{"compound": "ZrPtCuZn", "space_group": "F-43m", "method": "r2SCAN", "DOS at the Fermi level [per eV per atom]": 0.59}
{"compound": "RhNi3Fe", "space_group": "P1, triclinic", "method": "r2SCAN", "DOS at the Fermi level [per eV per atom]": 0.82}
{"compound": "WTiB3", "space_group": "Cmcm, orthorhombic", "method": "r2SCAN", "DOS at the Fermi level [per eV per atom]": 0.25}
{"compound": "Ca5Au2Bi", "space_group": "I4/mcm", "method": "r2SCAN", "DOS at the Fermi level [per eV per atom]": 0.50}
{"compound": "Cu3Pd3Hf2", "space_group": "R32, rhombohedral", "method": "r2SCAN", "DOS at the Fermi level [per eV per atom]": 0.45}
{"compound": "SnTiScC", "space_group": "P-3m1, trigonal", "method": "r2SCAN", "DOS at the Fermi level [per eV per atom]": 0.53}
{"compound": "Sn3Pd12Ca", "space_group": "P4/mmm, tetragonal", "method": "r2SCAN", "DOS at the Fermi level [per eV per atom]": 0.39}
{"compound": "L12 In3Th", "method": "r2SCAN", "DOS at the Fermi level [per eV per atom]": 0.57}
{"compound": "FeMgAs", "space_group": "P4/nmm, tetragonal", "method": "r2SCAN", "DOS at the Fermi level [per eV per atom]": 0.033}
{"compound": "Cr2GeC", "space_group": "R-3m", "method": "r2SCAN", "DOS at the Fermi level [per eV per atom]": 0.59}
{"compound": "Zn3Sc", "space_group": "Pnma, orthorhombic", "method": "r2SCAN", "DOS at the Fermi level [per eV per atom]": 0.43}
{"compound": "Pt3Pd3Zr2", "space_group": "Pmmm, orthorhombic", "method": "r2SCAN", "DOS at the Fermi level [per eV per atom]": 0.15}
{"compound": "Nb3Ru4Zn", "space_group": "I4/mmm", "method": "r2SCAN", "DOS at the Fermi level [per eV per atom]": 0.43}
{"compound": "Pd2Ge3", "space_group": "Pnma", "method": "r2SCAN", "DOS at the Fermi level [per eV per atom]": 0.19}
{"compound": "ZnPd2La2", "space_group": "P4/mbm, tetragonal", "method": "r2SCAN", "DOS at the Fermi level [per eV per atom]": 0.57}
{"compound": "InCo4La7Ge12", "space_group": "P4/m, tetragonal", "method": "r2SCAN", "DOS at the Fermi level [per eV per atom]": 0.41}
{"compound": "AuCaSi", "space_group": "Imm2, orthorhombic", "method": "r2SCAN", "DOS at the Fermi level [per eV per atom]": 0.29}
{"compound": "Sr3Mg3Al8", "space_group": "Immm", "method": "r2SCAN", "DOS at the Fermi level [per eV per atom]": 0.28}
{"compound": "Y6N5", "space_group": "C2/m", "method": "r2SCAN", "DOS at the Fermi level [per eV per atom]": 0.19}
{"compound": "Al2GaV6", "space_group": "P-1, triclinic", "method": "r2SCAN", "DOS at the Fermi level [per eV per atom]": 0.79}
{"compound": "ZnTi4N2", "space_group": "Cmcm, orthorhombic", "method": "r2SCAN", "DOS at the Fermi level [per eV per atom]": 0.34}
{"compound": "Y2CuSn4", "space_group": "Amm2", "method": "r2SCAN", "DOS at the Fermi level [per eV per atom]": 0.29}
{"compound": "Ba6SeS3Br2", "space_group": "C2/m, monoclinic", "method": "r2SCAN+rVV10", "DOS at the Fermi level [per eV per atom]": 0.34}
{"compound": "Pd4RhLa2Sb3", "space_group": "P-4m2, tetragonal", "method": "r2SCAN", "DOS at the Fermi level [per eV per atom]": 0.69}